First-principles data

When PdAgBe4 [F-43m] is calculated with PBEsol with the coupling to phonons, the electronic specific heat coefficient γ is 4.60 mJ/(mol K²).
When hexagonal Zr$_{3}$Ru$_{3}$As$_{2}$P [P-62m, #189] is calculated with PBEsol with the coupling to phonons, the electronic specific heat coefficient γ is 31.96 mJ/(mol K²).